DFT results

According to r2SCAN meta-GGA, MgCdZnSe3 (Imm2) (remark: without LO-TO splitting) has a maximum zone-center phonon frequency (no LO-TO splitting) of 311 cm^-1.

According to r²SCAN+SOC, conduction electrons in ZrRh3B (Pm-3m) (remark: The undoped crystal's own electrons and holes change the coefficient by 10 μV/K or more up to 10²⁰ per cm³ at 300 K, up to 10²⁰ at 600 K and up to 10²⁰ at 900 K, and the second set's often at heavier doping and lower temperature too. Those values, of which some even have their sign reversed, hang on the overlap, and on giving electrons and holes the same relaxation time. r2SCAN can close a real gap. HSE06 gives these bands no gap) has a 600 K Seebeck coefficient when doped to 1e+18 carriers per cubic centimeter of -6 μV K⁻¹, a 600 K Seebeck coefficient when doped to 1e+19 carriers per cubic centimeter of -8 μV K⁻¹, a 600 K Seebeck coefficient when doped to 1e+20 carriers per cubic centimeter of -23 μV K⁻¹ and a 600 K Seebeck coefficient when doped to 1e+21 carriers per cubic centimeter of -47 μV K⁻¹.

According to r2SCAN meta-GGA, KBiGeO4 (P21/m) has a VB1–VB2 splitting of 0.00 eV.

According to r2SCAN meta-GGA, CaZrZn17 (R3m) has a reflectance dip wavelength of 580 nm and a reflectance R(λ_dip) of 58 %.